Calculated properties

Calculations on C on N's site in amorphous Hf2Si2O5N2 (mean over sites) with DFT-HSE06 (remark: this method failed its lab check in oxides; a learned potential made the glass) yield a (+2/+1) charge transition level above the VBM of 1.41 eV, a (+2/+1) charge transition level below the CBM of 2.98 eV, a (+1/0) charge transition level above the VBM of 1.58 eV, a (+1/0) charge transition level below the CBM of 2.80 eV, a (0/−1) charge transition level above the VBM of 1.77 eV and a (0/−1) charge transition level below the CBM of 2.62 eV. Calculations on Zr2Au3Ga (Fmmm) with DFT-r2SCAN yield an average Zr Bader charge of 1.50 e, an average Au Bader charge of -1.02 e and an average Ga Bader charge of 0.06 e. With DFT-r2SCAN, we obtain for YZrAl2 (Pmmm) a Re(ε) at 633 nm of 1.1 and an imaginary part of the relative permittivity at 633 nm of 20. With r2SCAN+rVV10, we obtain for the (201) Sr3GaP3 surface (Cmce) (Sr-terminated, with P, P, Sr and Ga beneath) a surface energy of 0.95 J/m^2. Calculations on YPd5Ga (P4/mmm) with DFT-r2SCAN yield a volume of 16.8 Å³ per atom. Calculations on antisite S on the Hg sublattice in HgBeS2 (I-42d) with r2SCAN with HSE06 band edges yield a (−1/−2) charge transition level above the VBM of 2.01 eV and a (−1/−2) charge transition level below the CBM of 0.48 eV. With rVV10, we obtain for Hf2VS5Te (P3m1) a DOS near E_F (about ±0.2 eV) of 0.395 states/eV per atom, a spin polarization P close to the Fermi level of 72.96 % and a max. atomic spin moment m_s of 1.266 Bohr magnetons. Calculations on I-42d SiO2(101) covered by I4_1/a SrAu2O4(110) with r2SCAN+rVV10 with HSE06 band edges yield a VBO (SrAu2O4 relative to SiO2) of 1.95 eV and a CBO (SrAu2O4 relative to SiO2) of -2.75 eV.